DFT results

Calculations on SnGaNb6 (space group Amm2) with r2SCAN meta-GGA yield a lightness (L*) of 79, a redness (a*) of 1, a CIELAB b* of 3 and a CIELAB chroma of 3.
With r2SCAN meta-GGA, we obtain for GaIrCoTi (space group F-43m) a lightness (L*) of 74, a redness (a*) of -2, a CIELAB b* of -5 and a CIELAB chroma of 6.
Calculations on AmFrTe2 (space group R-3m) with r²SCAN+rVV10 yield a lightness (L*) of 51, a redness (a*) of 8, a CIELAB b* of -1 and a CIELAB chroma of 8.
With r²SCAN+U, we obtain for NbSnTiO6 (space group P-31c) a lightness (L*) of 36, a redness (a*) of 4, a CIELAB b* of -7 and a CIELAB chroma of 8.
Calculations on CoFe4 (space group I4/m) with r2SCAN meta-GGA yield a lightness (L*) of 77, a redness (a*) of 1, a CIELAB b* of 1 and a CIELAB chroma of 2.
Calculations on TiScSi (space group P-62m) with r2SCAN meta-GGA yield a lightness (L*) of 74, a redness (a*) of -1, a CIELAB b* of -3 and a CIELAB chroma of 3.
Calculations on In3Pd12Sb (space group P4/mmm) with r2SCAN meta-GGA yield a lightness (L*) of 84, a redness (a*) of -2, a CIELAB b* of 1 and a CIELAB chroma of 2.
With r2SCAN meta-GGA, we obtain for Fe3Mn (space group Fm-3m) a lightness (L*) of 74, a redness (a*) of -3, a CIELAB b* of 3 and a CIELAB chroma of 4.
With r2SCAN meta-GGA, we obtain for gold (Au) (space group R-3m) a lightness (L*) of 80, a redness (a*) of 22, a CIELAB b* of 15 and a CIELAB chroma of 27.
With r2SCAN meta-GGA, we obtain for ZnBe2Zr2 (space group Cmmm) a lightness (L*) of 78, a redness (a*) of 4, a CIELAB b* of 2 and a CIELAB chroma of 4.
With r2SCAN meta-GGA, we obtain for Sn4Ir6La (space group P-6m2) a lightness (L*) of 77, a redness (a*) of 1, a CIELAB b* of 2 and a CIELAB chroma of 3.
Calculations on Y2Sc2Ge2O (space group I4/mmm) with r2SCAN meta-GGA yield a lightness (L*) of 73, a redness (a*) of -6, a CIELAB b* of 6 and a CIELAB chroma of 9.
Calculations on Ga3Rh2 (space group I4/mmm) with r2SCAN meta-GGA yield a lightness (L*) of 71, a redness (a*) of 2, a CIELAB b* of -4 and a CIELAB chroma of 5.
With r2SCAN meta-GGA, we obtain for MnFeZn2 (space group I4/mmm) a lightness (L*) of 77, a redness (a*) of 1, a CIELAB b* of 4 and a CIELAB chroma of 4.
With r²SCAN+rVV10, we obtain for Mn2LaBaSe5 (space group P4/mmm) a lightness (L*) of 60, a redness (a*) of -2, a CIELAB b* of -7 and a CIELAB chroma of 7.
Calculations on Pd2RhMg4 (space group Cmmm) with r2SCAN meta-GGA yield a lightness (L*) of 84, a redness (a*) of -1, a CIELAB b* of 7 and a CIELAB chroma of 7.